Simulation summary

crystal, symmetry, method, result
MgY2Ag, "I-4m2, no. 119", PET-OMAD-S (machine-learned potential), conventional cell volume (Z = 8) 788.3 Å³
LaNi9Zn2, "P4/mbm, no. 127", r²SCAN, conventional cell volume (24 atoms) 308.2 Å³
Cu3AuAg6, C2, r²SCAN, conventional cell volume (20 atoms) 314.1 Å³; volume per atom 15.70 Å³
ordered HgS0.6Te0.4, "I-4m2, no. 119", Stillinger-Weber (force field), conventional cell volume (20 atoms) 564.5 Å³
Fe6N, "P-31m, no. 162", PBEsol, conventional cell volume 71.08 Å³; number of formula units Z 1
KNaSn2Cl6, R3, r²SCAN, "conventional cell volume (hexagonal axes, 30 atoms) 969.1 Å³"
Hg4OS3, P-43m, r²SCAN, conventional cell volume (8 atoms) 189.6 Å³
CuAlO2, "P3m1, no. 156", MACE-MPA-0 (machine-learned potential), conventional cell volume (Z = 1) 46.74 Å³
Tl2Ba5Fe5(SO4)12, "P-1, no. 2", r2SCAN+U, conventional cell volume 999.4 Å³; number of formula units Z 1
Cu4HfZrSe6, "Pm, no. 6", r2SCAN+D3(BJ), conventional cell volume 255.8 Å³; number of formula units Z 1
Sr2CdAs2, "Cmc2_1, no. 36", HSE06, conventional cell volume (20 atoms) 581.5 Å³
Mn2HfTe4, C2/m, r2SCAN+rVV10, conventional cell volume 375.9 Å³; number of formula units Z 2; volume per atom 26.85 Å³